Computed values

At the r²SCAN level, BaCaMnO4 in I4mm (+1.5% uniaxial strain along [001]) (remark: doubtful) shows a harmonic mean of the directional hole effective masses of 1.358 m0. At the HSE level, As on the Sb site (AsSb) (site 5 of 6) in Al1 Ga5 Sb6 in Pm, No. 6 (1 in 12) (remark: doubtful: it includes the strain energy of another functional's geometry) shows a substitutional energy of -0.22 eV. At the r2SCAN with HSE06 band edges level, N on the O site (NO) in ordered Sr$_{0.25}$Ca$_{0.75}$O in Pm-3m, No. 221 (site 1b at 0.5 0.5 0.5, in the growth that favours it most) shows a defect formation enthalpy with the Fermi energy at midgap of 0.69 eV. At the r2SCAN+rVV10 level, Br3 Cl1 Pd1 Rb2 in Amm2, No. 38 shows a m*$_h$,a of 2.2 m0, an effective hole mass along the crystallographic c axis of 34 m0 and a m*$_h$,b of 39 m0. At the r²SCAN level, Ni2CuAl in P4/mmm shows a Cu quadrupolar coupling constant C$_Q$ (absolute value) of 15.8 MHz, a frequency of the uppermost Cu NQR line of 7.89 MHz, a V$_{zz}$(Al) of -0.18 ×10²¹ V/m², an aluminum electric field gradient (EFG) asymmetry parameter of 0.00, an Al quadrupolar coupling constant C$_Q$ (absolute value) of 0.652 MHz and a frequency of the uppermost Al NQR line of 0.196 MHz. At the r2SCAN+SOC level, Co1 Fe1 Ni1 V1 in Pmmm, No. 47 shows a vanadium orbital moment m$_{orb}$ for S ∥ a of -0.010 μ_B, a cobalt orbital moment m$_{orb}$ for S ∥ a of 0.049 μ_B, a nickel orbital moment m$_{orb}$ for S ∥ a of 0.005 μ_B and a V orbital moment for magnetization along the b axis of -0.017 μ_B. According to r²SCAN, GaPSeS3 in P1 has a Pugh ratio (K/G) of 1.43, a longitudinal sound velocity of 3.91 km/s, a v$_t$ of 2.35 km/s, a Debye sound velocity v$_D$ of 2.60 km/s, a Debye temperature (Θ$_D$) of 269 K and a minimal lattice thermal conductivity (k$_{min}$) of 0.58 W/mK. At the r²SCAN level, Pd8 Si1 V2 in Immm, No. 71 shows a density of states at the Fermi energy of 0.65 per eV per atom. According to r2SCAN with HSE06 band edges, antisite Ag on the Mg sublattice (AgMg) in Ag2 Mg1 S4 Si1 in I-4, No. 82 (in the growth that favours it most) (remark: further charges may be stable) has a formation energy at the VBM for charge state -1 of 1.27 eV. According to r²SCAN, a (100)-oriented ordered Mg$_{0.5}$Cd$_{0.5}$Se$_{0.375}$S$_{0.625}$ surface in P-4m2, No. 115 has a surface energy per unit area of 0.51 J/m^2. According to HSE06+SOC, p-type carriers in Bi1 Ga1 Mg2 O6 in R3, No. 146 has a highest power factor normalised by the relaxation time at 300 K of 23 ×10¹⁰ W/(m K² s), a highest power factor normalised by the relaxation time at 600 K of 38 ×10¹⁰ W/(m K² s) and a highest power factor normalised by the relaxation time at 900 K of 40 ×10¹⁰ W/(m K² s). According to r2SCAN+U+rVV10, KFe2I8 in C2/m has an intralayer electron effective mass of 4.9 m0, an electron density-of-states effective mass of 6.9 m0, an effective conduction band density of states (300 K) of 4.6e+20 per cm³, an E(next same-spin CB) − E(lowest CB) of 0.38 eV, a hole mass of 4.1 m0 and a hole effective mass parallel to the layers of 6.4 m0.